First-principles data

| Compound | Space group | System | Functional | Calculated VBM–CBM gap [eV] | lab value |
|---|---|---|---|---|---|
| Al$_5$Cu$_3$NiRh | P4mm | - | HSEsol | 0.00 | - |
| Hf2Co6C | Fm-3m | spins ferromagnetic | HLE17 | 0.00 | - |
| Mg$_3$SrGe$_8$O$_{20}$ | Pm | - | LDA | 2.72 | - |
| α-TiY$_2$O$_5$ | - | - | HSE06 | 5.19 | - |
| Ir$_2$Rh$_4$W | C2/m | - | HSE06 | 0.00 | - |
| NbPd$_7$Zn$_7$KF$_{48}$ | P1 | - | r²SCAN0 | 5.08 | - |
| VUBa$_2$S$_6$ | Fm$\bar{3}$m | - | HSE06 | 0.95 | - |
| Rb2ZnCdOSe2 | Cm | - | r2SCAN | 2.11 | - |
| Hg$_2$Ag$_3$Cl$_8$ | C2/m | - | HSE06 | 0.00 | - |
| Ge$_5$TeSe$_4$ | R3m | - | HSE06 | 0.57 | - |
| Ni$_3$Sc$_2$ | Immm | - | r2SCAN | 0.00 | - |
| YTe | P4/nmm | on the lattice of ScTe | HISS | 0.00 | unstrained YTe (Fm-3m): band gap 0 eV (a metal, no gap) |
| NbVMo2 | Pmma | - | r2SCAN | 0.00 | - |
| NbIn$_3$P$_2$Cl$_2$ | Fmm2 | - | HSE06 | 0.00 | - |
| CsAs$_4$O$_6$Br | P6/mmm | - | r²SCAN+rVV10 | 3.58 | - |
| VNbCl$_6$ | P$\bar{3}$1m | - | r²SCAN+U+rVV10 | 0.41 | - |